Calculated properties

Compound	Space group	Theory	Remark	E_f [eV atom⁻¹]
Rh3ZnGa2	P-3m1	r²SCAN	-	-0.7
VMnB	Cmcm, no. 63	GGA-PBE	-	-0.5
HfZr₂NbN₄	P6̄m2, no. 187	GGA-PBE	doubtful: it includes the strain energy of another functional's geometry	-1.7
ScAlAs₂	P4̄m2, no. 115	GGA-PBEsol	-	-0.6
Tl3Hf2O4F3	I4/mmm	r²SCAN	-	-2.8
NbCo₂SbS₂	Pmn2₁, no. 31	GGA-PBE	doubtful: it includes the strain energy of another functional's geometry	-0.2
Nb₂PtAl	F4̄3m, no. 216	r²SCAN	-	-0.3
Rb₂MoF₆	I4/m, no. 87	r2SCAN+U	-	-3.0
ZrNi3B	Pm-3m	GGA-PBE	-	-0.3
MgHg₂Te₃	I4̄m2, no. 119	GGA-PBEsol	-	-0.4
ScTi₂Se₄	C2/m, no. 12	r²SCAN	-	-1.5
LiSbF₆	P3̄1c, no. 163	GGA-PBE	-	-2.5
YIr₃GaSi	P6̄m2, no. 187	r²SCAN	-	-0.9
PrCu₂Si₂	I4/mmm, no. 139	r²SCAN	-	-0.6
LiFe₂P₂	I4/mmm, no. 139	GGA-PBE	-	-0.6
Ag₃CuS₂	I4₁/a, no. 88	r²SCAN	-	-0.1